First-principles data

According to WC, HfZrRh₄ [F-43m, cubic] has a unit-cell volume of 387.9 Å³ and a number of formula units Z of 4.

According to r²SCAN, Ti4PtNi3Si4 [Pm] has a cell volume V (12 atoms) of 161.0 Å³.

According to r²SCAN, CaGaGeH [P3m1, trigonal] has a cell volume (4 atoms) of 70.34 Å³.

At the r2SCAN+rVV10 level, Cs3Co2Al4F21 [C2221] shows a unit cell volume (120 atoms) of 1693 Å³ and a volume per atom of 14.11 Å³.

According to r2SCAN+rVV10, Tl₂SrSiO₄ [Pmn2₁, orthorhombic] has a volume of the unit cell (16 atoms) of 301.8 Å³ and a volume per atom of 18.86 Å³.

According to rev-vdW-DF2, FeS (iron(II) sulfide) [P-62c, hexagonal] has a unit cell volume of 304.2 Å³ and a number of atoms in the cell of 24.

At the GGA-PBEsol level, IrB (iridium monoboride) [P-6m2, hexagonal] shows a volume of the unit cell of 21.32 Å³, a number of formula units Z of 1 and a volume per atom of 10.66 Å³.

At the r²SCAN level, FeZn₂ [I4/mmm, tetragonal] shows a unit-cell volume (6 atoms) of 78.30 Å³.

According to r²SCAN, ZnGe(SO₄)₃ [R3c, rhombohedral] has a unit-cell volume (hexagonal axes, 102 atoms) of 1275 Å³.

According to r²SCAN, Pt (platinum) [Im-3m, cubic] has a unit-cell volume of 30.96 Å³ and a number of atoms in the cell of 2.

At the WC level, CsNa2LaI6 [R3] shows a volume of the unit cell (hexagonal axes) of 1306 Å³ and a number of atoms in the cell of 30.

According to SevenNet-l3i5+D3(BJ) (machine-learned potential), MgSeO₄ (magnesium selenate) [I-4, tetragonal] has a unit cell volume of 219.2 Å³, a number of atoms in the cell of 12 and a volume per atom of 18.26 Å³.

At the mBEEF level, MgSiB4 [P6/mmm] shows a cell volume V (6 atoms) of 53.37 Å³ and a volume per atom of 8.896 Å³.

According to DFT-LDA, Co2ZnGe [Fm-3m] has a unit-cell volume of 176.0 Å³ and a number of formula units Z of 4.

According to HSE, Fe3Al2Si3O12 [Ia-3d] has a unit cell volume (160 atoms) of 1533 Å³.

At the r2SCAN+rVV10 level, C₈H₁₆CuN₆O₇ [P-1, triclinic] shows a volume of the unit cell (Z = 2) of 687.8 Å³.